With PBEsol, we obtain for the (11-23) surface plane of Hf3 O1 [R-3c] a surface energy of 2.0 J/m².